DFT results

crystal & symmetry & theory & result \\
\hline
CaY3Pt4Mg2 & C2 & DFT (PBEsol) & DOS within ~0.2 eV of E$_{F}$ 0.601 states/eV per atom; modulus of rigidity (Hill average) 35.62 GPa; Young's modulus (Voigt–Reuss–Hill average) 95.26 GPa; Hill-averaged Poisson ratio 0.337; longitudinal wave speed c$_{L}$ in a polycrystal 4.027 km/s; transverse sound velocity v$_{t}$ of the polycrystalline aggregate 1.996 km/s \\
monoclinic Ga$_{3}$V$_{2}$ & C2/m, No. 12 & DFT-LDA & DOS within ~0.2 eV of E$_{F}$ 0.460 states/eV per atom \\